DFT results

When Cs2Na2HfTe4 in C222 is calculated with DFT (PBEsol), the harmonic average of the effective mass of holes over crystal directions is 0.844 m_0.

We ran DFT-LDA on Li2Mg3CdSc2Te8 in C2 (remark: doubtful) and found that its harmonic average of the effective mass of holes over crystal directions is 0.927 m_0.

When YAuO2 in P6_3/mmc is calculated with r2SCAN meta-GGA (remark: doubtful), the harmonic average of the effective mass of holes over crystal directions is 0.854 m_0.

When Li5TlO4 in P2/m is calculated with DFT (PBEsol) (remark: doubtful), the harmonic average of the effective mass of holes over crystal directions is 1.429 m_0.

When FrCdCl3 in P6_3/mmc is calculated with DFT (PBEsol) (remark: doubtful), the harmonic average of the effective mass of holes over crystal directions is 1.335 m_0.

When Cd4SSe2Te in R3m is calculated with r2SCAN meta-GGA, the harmonic average of the effective mass of holes over crystal directions is 0.255 m_0.

When Rb2Na2ThO4 in C2/m is calculated with DFT (PBEsol) (remark: doubtful), the harmonic average of the effective mass of holes over crystal directions is 4.380 m_0.

When AgGaSiSe4 in I-4 is calculated with r²SCAN+SOC, the harmonic average of the effective mass of holes over crystal directions is 0.889 m_0.